Simulation summary

DFT-PBEsol run on Al5Ga (Cmmm) finished: volume = 16.3 Å³/atom
DFT-r2SCAN run on IrNa2Cs2O4 (C2/m) finished: second-order elastic constant C11 = 95.9 GPa, second-order elastic constant C12 = 25.9 GPa, second-order elastic constant C13 = 27.7 GPa, second-order elastic constant C22 = 94.1 GPa, second-order elastic constant C23 = 19.2 GPa, second-order elastic constant C33 = 97.3 GPa
the RPA on the rivals' mixture (on r2SCAN's orbitals) run on Mo3B2 (P4/mbm) finished: energy above the mixture of competing phases (RPA) = 15 meV per atom
r2SCAN+rVV10 run on Co2NbB2 (I4/mmm) finished: volume = 9.5 Å³/atom
DFT-PBEsol run on Zr3O (P6322) finished: D(E) averaged from about 0.2 eV below to about 0.2 eV above E_F = 0.717 states/eV per atom, modulus of rigidity (Hill average) = 63.64 GPa, Young's modulus (Voigt–Reuss–Hill average) = 166.3 GPa, C11 = 213.8 GPa, C12 = 116.8 GPa, C13 = 96.97 GPa
r2SCAN+rVV10 shifted to the HSE06 gap run on As2Cl4F6 (P4/n) finished: refractive index for 589 nm light polarised normal to the c axis = 1.66, c-axis refractive index at 589 nm = 1.67
DFT-r2SCAN run on PtNi14Co (Amm2) finished: Ni–Ni nearest-neighbor distance = 2.44 Å, shortest Co–Ni bond length = 2.48 Å, shortest Co–Pt bond length = 2.49 Å
DFT-r2SCAN run on Ga5InBa5 (P-6m2) finished: wavelength of the reflectance dip = 530 nm, dip reflectance = 47 %
DFT-PBEsol run on Cd2MgAsClI2 (Pm) (remark: without LO-TO splitting) finished: highest optical phonon frequency at Γ = 300 1/cm
r2SCAN+rVV10 run on rhombohedral lanthanum aluminate (11-20) covered by tetrairon nitride (110), fit 3 (remark: this method failed a lab check: work of separation) finished: ideal work of separation (W_sep) = 2.22 J m-2
r2SCAN+rVV10 run on YInSn2Br8 (P2/m) finished: principal component of the electric field gradient at the yttrium site = -0.88 ×10²¹ V/m², Y-site field-gradient asymmetry parameter = 0.45, principal component of the electric field gradient at the indium site = -2.29 ×10²¹ V/m², In-site field-gradient asymmetry parameter = 0.28, In quadrupolar coupling constant C_Q (absolute value) = 42.7 MHz, maximum indium nuclear quadrupole resonance (NQR) frequency = 7.07 MHz
r2SCAN with HSE06 band edges run on TiZrBa2O6 (Fm-3m), aluminum-for-zirconium substitution (Al_Zr) finished: (+1/-1) level relative to the valence band maximum = 0.98 eV, (+1/-1) level's depth below the conduction band minimum = 2.88 eV
DFT-r2SCAN run on PdRuZr2Sb2 (I-42d) finished: average vibrational frequency of the zirconium atoms = 174 1/cm, average vibrational frequency of the ruthenium atoms = 178 1/cm, average vibrational frequency of the palladium atoms = 149 1/cm, average vibrational frequency of the antimony atoms = 147 1/cm
DFT-PBEsol run on NiWTi2 (Cmmm) finished: Debye temperature from elastic wave velocities = 348.5 K
DFT-r2SCAN run on SnBa2 (Pnma) finished: shear elastic modulus = 11.4 GPa, Young's modulus (Y) = 29.1 GPa, Poisson's ratio ν = 0.27, calculated density = 4.90 g/cm^3, bulk modulus (K) = 20.9 GPa, universal anisotropy factor A_U = 0.49
DFT-PBEsol run on Ti2HfSiO8 (Cmm2), at 4.5 GPa finished: lowest ω_opt(Γ) (< 0 if imaginary) = -140.9 1/cm
rVV10 run on Lu3H3I2ClBr3 (Cm) finished: volume = 22.8 Å³/atom
r2SCAN+rVV10 run on Bi2AuCe (P4/nmm) finished: calculated E_g^SOC = 0.00 eV
DFT-PBEsol run on Fe2GaSi (P4/mmm), neutral Fe vacancy, 32-atom cell (remark: doubtful) finished: net spin magnetisation per cell = 2.777 Bohr magnetons
DFT-r2SCAN run on Ir2RhSr2 (Immm) finished: magnitude of the Rh spin magnetic moment with spin-orbit coupling = 0.38 Bohr magnetons
HSE06+SOC run on Sc2P3N7 (P-421m), n-type carriers finished: (S²σ/τ)_max at room temperature = 4.1 ×10¹⁰ W/(m K² s), (S²σ/τ)_max at T = 600 K = 10 ×10¹⁰ W/(m K² s), (S²σ/τ)_max at T = 900 K = 15 ×10¹⁰ W/(m K² s)
DFT-r2SCAN run on Lu2Ge2O7 (P41212) finished: second-order elastic constant C11 = 286 GPa, second-order elastic constant C12 = 93.7 GPa, second-order elastic constant C13 = 90.7 GPa, second-order elastic constant C33 = 296 GPa, second-order elastic constant C44 = 51.1 GPa, second-order elastic constant C66 = 60.5 GPa
DFT (LDA) run on NaKPH (P3m1) finished: formation energy per atom = -0.39 eV/atom
r2SCAN with HSE06 band edges run on Au3SnP7 (P21/m), N on P's site, site 4f at 0.17 0.08 0.83, in the growth that favours it most finished: formation energy at the VBM for charge state 0 = 1.71 eV, formation energy at the VBM for charge state -1 = 2.86 eV
DFT-r2SCAN run on Rh7Yb4Sb6 (Im-3m) finished: Yb 5d orbital occupancy per atom = 2.1, Yb 4f orbital occupancy per atom = 13.7, occupied Yb 4f band center relative to the Fermi level = -0.52 eV, Rh 4d orbital occupancy per atom = 8.4, occupied Rh 4d band center relative to the Fermi level = -2.61 eV, Sb 5s orbital occupancy per atom = 1.4
r2SCAN with HSE06 band edges run on β-Si3N4, magnesium-for-silicon substitution (Mg_Si), in the growth environment that most promotes this defect (remark: further charges may be stable) finished: formation energy at the VBM for charge state -1 = 6.01 eV, formation energy at the VBM for charge state -2 = 7.63 eV
MACE-MPA-0 (machine-learned potential) run on CsLiTe (P-6m2) finished: C44 = 10.40 GPa, VRH Poisson's ratio = 0.206, longitudinal acoustic velocity (polycrystalline average) = 2.942 km s⁻¹, S-wave velocity of the polycrystalline material = 1.791 km s⁻¹, Debye temperature from elastic wave velocities = 174.7 K
r2SCAN+rVV10 run on K3Cs3Te4Se2 (P-62m) finished: volume = 44.6 Å³/atom
DFT-r2SCAN run on CuMgP (P-62m) finished: copper 3d density of states at the Fermi energy per eV per copper atom = 0.003, phosphorus 3p density of states at the Fermi energy per eV per phosphorus atom = 0.004
r2SCAN+rVV10 run on tin dioxide (100) covered by lanthanum scandate (100) finished: ideal work of separation (W_sep) = 2.22 J m-2, minimum interfacial distance = 2.02 Å, interface dipole potential step ΔV = -1.58 eV
DFT-r2SCAN run on Pt3Mg2La3 (P63/mcm) finished: lanthanum 5d density of states at the Fermi energy per eV per lanthanum atom = 1.04, lanthanum 4f density of states at the Fermi energy per eV per lanthanum atom = 0.11, platinum 5d density of states at the Fermi energy per eV per platinum atom = 0.13
DFT-PBEsol run on Al3Si (Pm-3m) finished: shear elastic modulus = 24 GPa, Young's modulus (Y) = 65 GPa